| Formula | Symmetry | Method | Vibrational entropy (50 K) [J/(mol K)] | Vibrational entropy (100 K) [J/(mol K)] | Vibrational entropy (200 K) [J/(mol K)] | Vibrational entropy (298 K) [J/(mol K)] | Vibrational entropy (600 K) [J/(mol K)] | Vibrational entropy (1000 K) [J/(mol K)] |
|---|---|---|---|---|---|---|---|---|
| Ag2HgSiSe3S | Cm | r2SCAN+rVV10 | 85.6 | 162.4 | 269.6 | 341.6 | 476.0 | 576.8 |